Computed values

Formula; Symmetry; Method; Nearest neighbours (Li–F) [Å]; Nearest neighbours (Hg–F) [Å]; Nearest neighbours (Rb–F) [Å]
RbLiHgF6; P312; DFT-r2SCAN; 2.03; 2.08; 2.79